## Sc₃SnO (#127)
r2SCAN meta-GGA results
root-mean-square displacement of Sc along one axis at 0 K: 0.046 Å
root-mean-square displacement of Sn along one axis at 0 K: 0.038 Å
root-mean-square displacement of O along one axis at 0 K: 0.058 Å

## L21 ScCo₂Sn
r2SCAN meta-GGA results
root-mean-square displacement of Sc along one axis at 0 K: 0.041 Å
root-mean-square displacement of Co along one axis at 0 K: 0.041 Å
root-mean-square displacement of Sn along one axis at 0 K: 0.033 Å

## Ba₂Si₃O₈ (#14)
r2SCAN meta-GGA results
root-mean-square displacement of Ba along one axis at 0 K: 0.039 Å
root-mean-square displacement of Si along one axis at 0 K: 0.043 Å
root-mean-square displacement of O along one axis at 0 K: 0.062 Å

## BaTi₄(PO₄)₆ (#148)
r2SCAN meta-GGA results
root-mean-square displacement of Ba along one axis at 0 K: 0.046 Å
root-mean-square displacement of Ti along one axis at 0 K: 0.039 Å
root-mean-square displacement of P along one axis at 0 K: 0.039 Å
root-mean-square displacement of O along one axis at 0 K: 0.060 Å

## Li₂Ca₂Si₂O₇ (#178)
r2SCAN meta-GGA results
root-mean-square displacement of Li along one axis at 0 K: 0.081 Å
root-mean-square displacement of Ca along one axis at 0 K: 0.051 Å
root-mean-square displacement of Si along one axis at 0 K: 0.041 Å
root-mean-square displacement of O along one axis at 0 K: 0.058 Å

## Ba2(C3O3N3)(OCN) (P-1)
r2SCAN meta-GGA results
root-mean-square displacement of Ba along one axis at 0 K: 0.040 Å
root-mean-square displacement of C along one axis at 0 K: 0.057 Å
root-mean-square displacement of O along one axis at 0 K: 0.067 Å
root-mean-square displacement of N along one axis at 0 K: 0.064 Å

## MgZn₃S₄ (#215)
r2SCAN meta-GGA results
root-mean-square displacement of Mg along one axis at 0 K: 0.058 Å
root-mean-square displacement of Zn along one axis at 0 K: 0.048 Å
root-mean-square displacement of S along one axis at 0 K: 0.050 Å

## La5Sn2O12 (C2/m)
r2SCAN meta-GGA results
root-mean-square displacement of La along one axis at 0 K: 0.034 Å
root-mean-square displacement of Sn along one axis at 0 K: 0.031 Å
root-mean-square displacement of O along one axis at 0 K: 0.059 Å

## MgAlO(PO₄) (#14)
r2SCAN meta-GGA results
root-mean-square displacement of Mg along one axis at 0 K: 0.051 Å
root-mean-square displacement of Al along one axis at 0 K: 0.043 Å
root-mean-square displacement of P along one axis at 0 K: 0.039 Å
root-mean-square displacement of O along one axis at 0 K: 0.058 Å

## Fe₂GeO₄ (#88)
r2SCAN+U results
root-mean-square displacement of Fe along one axis at 0 K: 0.041 Å
root-mean-square displacement of Ge along one axis at 0 K: 0.034 Å
root-mean-square displacement of O along one axis at 0 K: 0.054 Å

## Ba₂Zr₇O₁₆ (#148)
r2SCAN meta-GGA results
root-mean-square displacement of Ba along one axis at 0 K: 0.033 Å
root-mean-square displacement of Zr along one axis at 0 K: 0.032 Å
root-mean-square displacement of O along one axis at 0 K: 0.055 Å

## omega-Zr (#191)
r2SCAN meta-GGA results
root-mean-square displacement of Zr along one axis at 0 K: 0.039 Å